DFT results

DFT-r2SCAN gives CuSi on top of amorphous ZrO2 (remark: a learned potential made the glass) a work function of the parted electrode of 4.68 eV and a unrelaxed work of separation of 1.44 J/m².

DFT-r2SCAN predicts that crystalline Os on top of amorphous Al2O3, with 7 interfacial O atoms per nm² (remark: a learned potential made the glass) has a work function of the parted electrode of 6.091 eV and a unrelaxed work of separation of 1.141 J/m².